Nb12In3Sn (space group Pmmm) by r2SCAN => Drude plasma energy ħΩ_p 3.31 eV, root mean square (RMS) electron velocity on the Fermi surface 2.27 ×10⁵ m/s, bulk resistivity × electron mean free path 11.3 ×10⁻¹⁶ Ω m², lowest free-carrier plasma energy 3.28 eV, plasma frequency along the direction where it is highest 3.36 eV, resistivity scaling figure of merit ρλ for the best axis 10.9 ×10⁻¹⁶ Ω m²
La₈RuRhPt₂ (space group No. 10) by r2SCAN => Drude plasma energy ħΩ_p 2.49 eV, root mean square (RMS) electron velocity on the Fermi surface 3.17 ×10⁵ m/s, bulk resistivity × electron mean free path 26.8 ×10⁻¹⁶ Ω m², lowest free-carrier plasma energy 2.08 eV, plasma frequency along the direction where it is highest 3.05 eV, resistivity scaling figure of merit ρλ for the best axis 18.2 ×10⁻¹⁶ Ω m²
Cs₂Zn₃ScF₁₂ (space group No. 166) by r2SCAN => Drude plasma energy ħΩ_p 1.34 eV, root mean square (RMS) electron velocity on the Fermi surface 2.37 ×10⁵ m/s, bulk resistivity × electron mean free path 65.6 ×10⁻¹⁶ Ω m², lowest free-carrier plasma energy 0.10 eV, plasma frequency along the direction where it is highest 1.64 eV, resistivity scaling figure of merit ρλ for the best axis 43.8 ×10⁻¹⁶ Ω m²
LaPt₃Zn₂ (space group No. 191) by r2SCAN => Drude plasma energy ħΩ_p 4.89 eV, root mean square (RMS) electron velocity on the Fermi surface 6.56 ×10⁵ m/s, bulk resistivity × electron mean free path 14.6 ×10⁻¹⁶ Ω m², lowest free-carrier plasma energy 3.66 eV, plasma frequency along the direction where it is highest 6.69 eV, resistivity scaling figure of merit ρλ for the best axis 8.92 ×10⁻¹⁶ Ω m²